Computed values

| Formula | Space group | Theory | Result |
|---|---|---|---|
| Ba(AsF6)(BF4) | Pnma, no. 62 | r2SCAN meta-GGA | electrons per atom (filled shells, As 4p) 0.9; band centre from the valence band top (filled shells, As 4p) -4.77 eV; electrons per atom (filled shells, F 2p) 5.6; band centre from the valence band top (filled shells, F 2p) -1.86 eV |
| SrRuZn3 | C2/m, no. 12 | r2SCAN meta-GGA | electrons per atom (filled shells, Ru 4d) 8.2; band centre from the Fermi level (filled shells, Ru 4d) -1.78 eV; electrons per atom (filled shells, Zn 3d) 10; band centre from the Fermi level (filled shells, Zn 3d) -7.21 eV |
| PuRuAsH2 | Cmcm | r2SCAN meta-GGA | electrons per atom (filled shells, Pu 6d) 2.3; electrons per atom (filled shells, Pu 5f) 5.4; band centre from the Fermi level (filled shells, Pu 5f) -1.13 eV; electrons per atom (filled shells, Ru 4d) 7.3; band centre from the Fermi level (filled shells, Ru 4d) -2.88 eV; electrons per atom (filled shells, As 4s) 1.4 |
| Ra2AcBiO6 | R-3, no. 148 | r2SCAN meta-GGA | electrons per atom (filled shells, Ac 5f) 0.6; band centre from the valence band top (filled shells, Ac 5f) -1.61 eV; electrons per atom (filled shells, O 2p) 5.0; band centre from the valence band top (filled shells, O 2p) -1.31 eV |
| LiCSO3F3 | P2_1/c, no. 14 | r2SCAN+rVV10 | electrons per atom (filled shells, F 2p) 5.3; band centre from the valence band top (filled shells, F 2p) -4.83 eV |
| Ni3RhSi4 | Pm | r2SCAN meta-GGA | electrons per atom (filled shells, Ni 3d) 8.9; band centre from the Fermi level (filled shells, Ni 3d) -2.87 eV; electrons per atom (filled shells, Rh 4d) 8.4; band centre from the Fermi level (filled shells, Rh 4d) -3.75 eV; electrons per atom (filled shells, Si 3p) 2.8; band centre from the Fermi level (filled shells, Si 3p) -4.58 eV |
| SrNb7O9 | P4/mmm | r2SCAN meta-GGA | electrons per atom (filled shells, Nb 4d) 3.5; band centre from the Fermi level (filled shells, Nb 4d) -3.67 eV; electrons per atom (filled shells, O 2p) 4.9; band centre from the Fermi level (filled shells, O 2p) -6.30 eV |
| Zr2MnRh | Fm-3m, no. 225 | r2SCAN meta-GGA | electrons per atom (filled shells, Zr 4d) 3.1; band centre from the Fermi level (filled shells, Zr 4d) -2.35 eV; electrons per atom (filled shells, Mn 3d) 5.7; band centre from the Fermi level (filled shells, Mn 3d) -2.58 eV; electrons per atom (filled shells, Rh 4d) 8.3; band centre from the Fermi level (filled shells, Rh 4d) -3.20 eV |
| NbSeS | R3m, no. 160 | r2SCAN+rVV10 | electrons per atom (filled shells, Nb 4d) 4.0; electrons per atom (filled shells, Se 4p) 4.3; band centre from the valence band top (filled shells, Se 4p) -2.64 eV; electrons per atom (filled shells, S 3p) 4.4; band centre from the valence band top (filled shells, S 3p) -3.16 eV |
| ZrTiCS | P-6m2, no. 187 | r2SCAN meta-GGA | electrons per atom (filled shells, Zr 4d) 3.0; band centre from the Fermi level (filled shells, Zr 4d) -3.73 eV; electrons per atom (filled shells, Ti 3d) 2.8; band centre from the Fermi level (filled shells, Ti 3d) -3.09 eV; electrons per atom (filled shells, C 2p) 3.4; band centre from the Fermi level (filled shells, C 2p) -3.55 eV |
| Sc3AgZn8 | R3m, no. 160 | r2SCAN meta-GGA | electrons per atom (filled shells, Sc 3d) 2.2; band centre from the Fermi level (filled shells, Sc 3d) -1.65 eV; electrons per atom (filled shells, Ag 4d) 9.8; band centre from the Fermi level (filled shells, Ag 4d) -5.22 eV; electrons per atom (filled shells, Zn 3d) 10; band centre from the Fermi level (filled shells, Zn 3d) -7.68 eV |
| ScZr2Sb | Cmcm, no. 63 | r2SCAN meta-GGA | electrons per atom (filled shells, Sb 5p) 4.0; band centre from the Fermi level (filled shells, Sb 5p) -3.38 eV |
| cubic spinel Zn2GeO4 | - | r2SCAN meta-GGA | electrons per atom (filled shells, Zn 3d) 9.9; band centre from the valence band top (filled shells, Zn 3d) -4.28 eV; electrons per atom (filled shells, Ge 4s) 0.6; band centre from the valence band top (filled shells, Ge 4s) -7.71 eV; electrons per atom (filled shells, Ge 4p) 1.0; band centre from the valence band top (filled shells, Ge 4p) -4.54 eV |
| Rb2CaPbCl6 | P2_1/c, no. 14 | r2SCAN+rVV10 | electrons per atom (filled shells, Rb 4p) 6.0; band centre from the valence band top (filled shells, Rb 4p) -8.86 eV; electrons per atom (filled shells, Pb 6s) 2.0; band centre from the valence band top (filled shells, Pb 6s) -5.55 eV; electrons per atom (filled shells, Pb 6p) 1.2; electrons per atom (filled shells, Cl 3p) 5.7 |
| rock-salt DyS | - | r2SCAN meta-GGA | electrons per atom (filled shells, Dy 5d) 2.3; electrons per atom (filled shells, S 3p) 4.6; band centre from the Fermi level (filled shells, S 3p) -5.63 eV |
| Pt9Zn2In | P4/mmm, no. 123 | r2SCAN meta-GGA | electrons per atom (filled shells, In 5p) 2.1; band centre from the Fermi level (filled shells, In 5p) -4.74 eV |
| CaInF3 | R3m, no. 160 | r2SCAN meta-GGA | electrons per atom (filled shells, In 5s) 1.7; band centre from the valence band top (filled shells, In 5s) -1.49 eV; electrons per atom (filled shells, In 5p) 0.6; band centre from the valence band top (filled shells, In 5p) -2.93 eV; electrons per atom (filled shells, F 2p) 5.7; band centre from the valence band top (filled shells, F 2p) -4.03 eV |
| BaPdSn2 | Cmcm | r2SCAN meta-GGA | electrons per atom (filled shells, Sn 5p) 3.0; band centre from the Fermi level (filled shells, Sn 5p) -2.28 eV |
| Tl3LaSb2Te6 | C2/m | r2SCAN+rVV10 | electrons per atom (filled shells, Sb 5s) 1.9; band centre from the valence band top (filled shells, Sb 5s) -8.70 eV; electrons per atom (filled shells, Sb 5p) 2.6; electrons per atom (filled shells, Te 5s) 1.8; band centre from the valence band top (filled shells, Te 5s) -10.77 eV; electrons per atom (filled shells, Te 5p) 4.4 |
| AcHAt2 | R3m, no. 160 | r2SCAN+rVV10 | electrons per atom (filled shells, Ac 6d) 1.9; band centre from the valence band top (filled shells, Ac 6d) -1.79 eV; electrons per atom (filled shells, Ac 5f) 0.4; band centre from the valence band top (filled shells, Ac 5f) -0.91 eV; electrons per atom (filled shells, H 1s) 1.1; band centre from the valence band top (filled shells, H 1s) -1.59 eV |
| Rh2PdSn | P4/mmm, no. 123 | r2SCAN meta-GGA | electrons per atom (filled shells, Sn 5p) 2.5; band centre from the Fermi level (filled shells, Sn 5p) -4.30 eV |
| Ba2PdAuSb2 | P-6m2 | r2SCAN+rVV10 | electrons per atom (filled shells, Sb 5s) 1.7; band centre from the Fermi level (filled shells, Sb 5s) -9.06 eV; electrons per atom (filled shells, Sb 5p) 4.3; band centre from the Fermi level (filled shells, Sb 5p) -2.08 eV |
| La3Pt7B2 | R-3m, no. 166 | r2SCAN meta-GGA | electrons per atom (filled shells, B 2p) 2.5; band centre from the Fermi level (filled shells, B 2p) -5.32 eV |
| PuPdGa | P6_3/mmc, no. 194 | r2SCAN meta-GGA | electrons per atom (filled shells, Ga 4s) 1.1; band centre from the Fermi level (filled shells, Ga 4s) -6.37 eV; electrons per atom (filled shells, Ga 4p) 1.8; band centre from the Fermi level (filled shells, Ga 4p) -2.40 eV |